Simulation summary

PBEsol gives Hf1 O8 Sn3 [Cmmm, orthorhombic] ((100) biaxial strain, ε = -0.75%) a lowest optical phonon at the zone centre (negative if imaginary) of 94.79 cm⁻¹, a mean electronic relative permittivity of 4.479 and a long-wavelength refractive index (mean over directions) of 2.116.

r2SCAN+DMFT at 600 K with a fixed double counting predicts that Al1 Ga1 Hf2 Mn6 Nb2 [P-3m1, trigonal] has a magnetic ions' share of the states at the poorer edge of the gap by DMFT, taken as 0 if there is no gap or a wide band sets it of 0.00 %.

r²SCAN predicts that O1 Pb1 Zr3 (001) [Cmcm, orthorhombic] (ZrPb termination above Zr) has a work function of 3.9 eV.

HSE06 gives Ti on Al's site in amorphous LaAlO3 (mean over sites) (remark: this method missed its lab check; a learned potential made the glass) a vertical level above valence band (charge +1 to 0) of 5.07 eV, a vertical level below conduction band (charge +1 to 0) of 0.19 eV, a vertical level above valence band (charge 0 to +1) of 1.94 eV, a vertical level below conduction band (charge 0 to +1) of 3.33 eV, a vertical level above valence band (charge -1 to 0) of 3.44 eV and a vertical level below conduction band (charge -1 to 0) of 1.83 eV.